Simulation summary

GeOSr3 (space group Pnma) was studied in r2SCAN, where its unit cell volume equals 515.8 Å³, its number of atoms in the cell equals 20 and its volume per atom equals 25.79 Å³.
Within r2SCAN, BeNV3 (space group Cmcm) is found to have a unit cell volume of 208.6 Å³ and a number of atoms in the cell of 20.